* Al₄ZnAs₄Se (space group No. 160): r2SCAN phonon entropy at 50 K 27 J/(mol K), phonon entropy at 100 K 88 J/(mol K), phonon entropy at 200 K 201 J/(mol K), phonon entropy at 298 K 286 J/(mol K), phonon entropy at 600 K 449 J/(mol K), phonon entropy at 1000 K 575 J/(mol K)
* Nb₂TiUO₁₀ (space group No. 70): r2SCAN phonon entropy at 50 K 24 J/(mol K), phonon entropy at 100 K 80 J/(mol K), phonon entropy at 200 K 197 J/(mol K), phonon entropy at 298 K 293 J/(mol K), phonon entropy at 600 K 500 J/(mol K), phonon entropy at 1000 K 669 J/(mol K)
* LiNdP4N8 (space group Pnma): r2SCAN phonon entropy at 50 K 7 J/(mol K), phonon entropy at 100 K 32 J/(mol K), phonon entropy at 200 K 97 J/(mol K), phonon entropy at 298 K 164 J/(mol K), phonon entropy at 600 K 336 J/(mol K), phonon entropy at 1000 K 494 J/(mol K)
* InBiCa₂O₆ (space group No. 148): r2SCAN phonon entropy at 50 K 17 J/(mol K), phonon entropy at 100 K 63 J/(mol K), phonon entropy at 200 K 156 J/(mol K), phonon entropy at 298 K 231 J/(mol K), phonon entropy at 600 K 386 J/(mol K), phonon entropy at 1000 K 509 J/(mol K)